r2SCAN+U gives NiPdAu2O4 (C2/m) an elastic modulus c44 of 51.4 GPa, an elastic modulus c55 of 35.1 GPa, an elastic modulus c66 of 29.3 GPa, an elastic modulus c15 of 34.2 GPa, an elastic modulus c25 of 8.7 GPa and an elastic modulus c35 of 0.6 GPa.

PBE0 gives an oxygen–hafnium divacancy in zircon-type HfSiO4 (remark: v_Hf–v_O(-4) may not be converged) a transition level (3−/4−) above Ev of 5.20 eV.